Simulation summary

compound  space group  system  method  remark  result
YLuFe₂In₄ intermetallic  Amm2  -  PBEsol+DMFT  -  largest long-lived d-shell local moment in the paramagnetic state 1.911 μ_B; highest instantaneous on-site magnetic moment of the d electrons 2.351 μ_B; QP mass enhancement 3.771
vanadium nickel arsenide VNiAs  Pnma  [100] axis strained uniaxially by +2%  PBEsol+DMFT  -  largest long-lived d-shell local moment in the paramagnetic state 0.293 μ_B; highest instantaneous on-site magnetic moment of the d electrons 1.944 μ_B; QP mass enhancement 1.367
vanadium molybdenum platinum selenide VMo₂PtSe₈  P2/m  -  PBEsol+DMFT  -  largest long-lived d-shell local moment in the paramagnetic state 1.432 μ_B; highest instantaneous on-site magnetic moment of the d electrons 2.185 μ_B; QP mass enhancement 2.379
Fe₆In₂SnPb₃ intermetallic  Imm2  -  PBEsol+DMFT  not the ground state  largest long-lived d-shell local moment in the paramagnetic state 1.978 μ_B; highest instantaneous on-site magnetic moment of the d electrons 2.413 μ_B
C15 LaRh₂  -  Pt_Rh, 1 of 16 replaced  PBEsol+DMFT  -  largest long-lived d-shell local moment in the paramagnetic state 0.061 μ_B; highest instantaneous on-site magnetic moment of the d electrons 1.250 μ_B
Co₃PdNi₂ intermetallic  Amm2  -  PBEsol+DMFT  -  largest long-lived d-shell local moment in the paramagnetic state 1.283 μ_B; highest instantaneous on-site magnetic moment of the d electrons 1.766 μ_B; QP mass enhancement 2.804
TaWIr₃Co₃ intermetallic  Amm2  -  PBEsol+DMFT  -  largest long-lived d-shell local moment in the paramagnetic state 0.312 μ_B; highest instantaneous on-site magnetic moment of the d electrons 1.493 μ_B; QP mass enhancement 1.466
Cu₂FeSiSe₄  Fmm2  -  PBEsol+DMFT  not the ground state  largest long-lived d-shell local moment in the paramagnetic state 3.827 μ_B; highest instantaneous on-site magnetic moment of the d electrons 3.859 μ_B
molybdenum tungsten oxide MoW₂O₈  Amm2  -  PBEsol+DMFT  -  largest long-lived d-shell local moment in the paramagnetic state 0.163 μ_B; highest instantaneous on-site magnetic moment of the d electrons 1.593 μ_B
Pt3Pd2Cu  P-3m1  -  PBEsol+DMFT  -  largest long-lived d-shell local moment in the paramagnetic state 0.103 μ_B; highest instantaneous on-site magnetic moment of the d electrons 0.729 μ_B; QP mass enhancement 1.071
strontium titanium ruthenium oxide Sr₂TiRuO₆  I4/mmm  -  PBEsol+DMFT  -  largest long-lived d-shell local moment in the paramagnetic state 1.526 μ_B; highest instantaneous on-site magnetic moment of the d electrons 1.978 μ_B
TiAg₂Al intermetallic  Fm-3m  -  PBEsol+DMFT  -  largest long-lived d-shell local moment in the paramagnetic state 0.289 μ_B; highest instantaneous on-site magnetic moment of the d electrons 1.715 μ_B; QP mass enhancement 1.264